First-principles data

crystal	space group	case	theory	result
ZnGa₂STe₂Se	P1, No. 1	-0.8% biaxial strain in the (100) plane	GGA-PBEsol	energy relative to the unstrained cell 0.756 meV/atom; mean in-plane stress, positive in tension -0.591 GPa
Fe₃Al₂Si₄	Cmcm, No. 63	-	r²SCAN	thermal pressure at 300 K (a) 4.2 MPa/K; thermal pressure at 300 K (b) 4.8 MPa/K; thermal pressure at 300 K (c) 4.9 MPa/K
Y2Pd4ZnGe3	P-4m2	-	r²SCAN	unscreened plasma energy of free electrons 4.47 eV; least unscreened plasma energy over polarisations 3.47 eV; lowest plasmon 14.85 eV; plasmonic quality −ε1/ε2 at 633 nm 0.35; sunlight absorbed by an opaque piece 38 %; daylight through a 10 nm film 39 %
SrIr2Ga2	Fddd	193Ir Mössbauer spectrum	r²SCAN	isomer shift against Ir metal (Ir) -0.04 mm/s